First-principles data

Ba2NbWN5 (Cmc21), (100) surface, ending in Ba2NbWN5 over Ba2NbWN5, from the bulk band edges by DFT (r2SCAN) → surface electron affinity (EA) 2.0 eV
HgGeSe (Pmn21), (110) surface, 16.6 Å film by TASK → surface electron affinity (EA) 4.0 eV
ZnAl2Se3S (P1), (001) face, a half layer of Al termination above Se, from the bulk band edges by hybrid DFT (HSE06) → surface electron affinity (EA) 4.6 eV
GaAlSb2 (R3m), (11-20) face, GaAlSb2 termination above GaAlSb2, from the bulk band edges by hybrid DFT (HSE06) → surface electron affinity (EA) 4.0 eV
Na2VO(P2O7) (P21/c), (110) face, O termination above O and O, from the bulk band edges by hybrid DFT (HSE06) → surface electron affinity (EA) 4.2 eV
Ag2MgGaF7 weberite, (013) face, 2 F termination above F and Ag3Ga, from the bulk band edges by hybrid DFT (HSE06) → surface electron affinity (EA) 3.9 eV
K2SrCd2O4 (C2/m), (010) face, film thickness 5.6 Å by DFT (r2SCAN) → surface electron affinity (EA) 2.1 eV
Ca4PtO6 (R-3c), (01-12) face, a half layer of Ca termination above O, O, Ca and PtO, from the bulk band edges by DFT (r2SCAN) → surface electron affinity (EA) -0.5 eV